Computed values

When HfTi5Ga6 (Immm) is calculated with DFT (r2SCAN), the unscreened Drude plasma energy is 4.98 eV, the minimum Drude plasma frequency over polarization directions is 4.39 eV, the energy of the lowest-lying plasmon is 15.82 eV, the solar energy absorption of an opaque layer is 46 %, the luminous transmittance T_lum for a 10 nm thin film is 28 % and the hyperbolic bandwidth is 0.00 eV.
We ran MACE-MPA-0 (machine-learned potential) on AlGaHfTi (Pmmm) (using the TiNbGaAl cell parameters) and found that its frequency of the lowest Γ-point optical mode (negative values denote imaginary frequencies) is 134.6 cm⁻¹.